Simulation summary

PBEsol0 run on Li3UO4 in I4/mmm finished: largest local magnetic moment (spin contribution) = 0.814 μB